We ran MACE-MPA-0 (machine-learned potential) on C15 Ni$_2$Y and found that its unit-cell volume (Z = 8) is 372.2 Å³. We ran PBEsol on Pd4BiAs3 in Imm2 and found that its cell volume (16 atoms) is 287.9 Å³. When Ag$_4$S$_3$ in No. 141 is calculated with r²SCAN, the cell volume is 677.4 Å³, the number of formula units Z is 4 and the volume per atom is 24.19 Å³. We ran rev-vdW-DF2 on Bi$_3$Se$_3$O$_2$ in No. 139 and found that its conventional cell volume (Z = 4) is 735.5 Å³ and its volume per atom is 22.98 Å³. We ran r²SCAN on Ga$_2$Co$_2$GeSb in No. 160 and found that its unit cell volume (hexagonal axes, 18 atoms) is 284.9 Å³. We ran SevenNet-0 (machine-learned potential) on Al$_2$Y$_5$LaO$_{12}$ in No. 8 and found that its conventional cell volume (Z = 2) is 551.3 Å³ and its volume per atom is 13.78 Å³. We ran SevenNet-0 (machine-learned potential) on BiSc$_2$NaO$_6$ in No. 146 and found that its cell volume V (hexagonal axes, Z = 3) is 394.9 Å³ and its volume per atom is 13.16 Å³. When 1T-platinum ditelluride is calculated with PBEsol, the conventional cell volume (3 atoms) is 72.75 Å³. When TiWO4 in I41md is calculated with r²SCAN, the unit cell volume (24 atoms) is 262.1 Å³ and the volume per atom is 10.92 Å³. When Fe$_2$YGe$_2$ in No. 139 is calculated with r²SCAN, the unit cell volume is 167.1 Å³ and the number of atoms in the cell is 10. When TiInNiSe$_3$ in No. 11 is calculated with r²SCAN, the unit cell volume (12 atoms) is 261.7 Å³ and the volume per atom is 21.81 Å³. We ran r²SCAN on K6VBiTe3 in P63mc and found that its unit cell volume (22 atoms) is 893.9 Å³ and its volume per atom is 40.63 Å³. When PbSiO$_4$ in No. 20 is calculated with PBEsol, the conventional cell volume is 355.8 Å³ and the number of atoms in the cell is 24. When Ti$_2$Tl$_2$O$_5$ in No. 12 is calculated with HSE06, the volume of the unit cell (Z = 2) is 295.4 Å³ and the volume per atom is 16.41 Å³. We ran r²SCAN on BiSr$_2$SbO$_6$ in No. 148 and found that its unit cell volume (hexagonal axes) is 444.0 Å³ and its number of atoms in the cell is 30. When Pb2SSe in R3m is calculated with PBE, the volume of the conventional unit cell (hexagonal axes, 12 atoms) is 463.2 Å³.